## SrLaGe (#62)
r²SCAN results
strontium site moment: 0.09 μ_B
lanthanum site moment: 0.34 μ_B
germanium site moment: -0.03 μ_B

## Cu2OF2 (Ibam)
r²SCAN results
copper site moment: 0.66 μ_B
oxygen site moment: 0.48 μ_B
fluorine site moment: 0.06 μ_B

## Na₂Ag₂USe₄ (#12)
r²SCAN results
uranium site moment: 2.06 μ_B

## Fe₂CoAl (#47)
r²SCAN results
cobalt site moment: 1.47 μ_B
aluminum site moment: -0.11 μ_B

## RbLiPuO3 (P21/m)
r²SCAN results
plutonium site moment: 3.49 μ_B

## Ca₂MgNi₉ (#166)
r²SCAN results
calcium site moment: -0.05 μ_B

## YFe5 (F-43m)
r²SCAN results
yttrium site moment: -0.37 μ_B

## Rb₂Sc₂PaTe₆ (#12)
r2SCAN+rVV10 results
protactinium site moment: 1.05 μ_B

## AgPbMnBr₆ (#149)
r2SCAN+U+rVV10 results
silver site moment: -0.22 μ_B
manganese site moment: 4.52 μ_B
bromine site moment: -0.07 μ_B

## ZnMn3O7 (R-3)
r2SCAN+U results
manganese site moment: 2.62 μ_B

## V₄As₂N (#55)
r²SCAN results
nitrogen site moment: -0.04 μ_B

## Y₃CoNi₈ (#166)
r²SCAN results
cobalt site moment: 1.39 μ_B

## Y₂MgRu₂ (#127)
r²SCAN results
ruthenium site moment: 0.19 μ_B

## Na₂PbUCl₈ (#10)
r2SCAN+U results
uranium site moment: 1.87 μ_B

## Ba4NiOs2O12 (R-3m)
r2SCAN+U results
nickel site moment: 1.74 μ_B
osmium site moment: 0.43 μ_B

## BaAgMnCl₆ (#163)
r2SCAN+U+rVV10 results
silver site moment: -0.20 μ_B
manganese site moment: 4.16 μ_B
chlorine site moment: -0.04 μ_B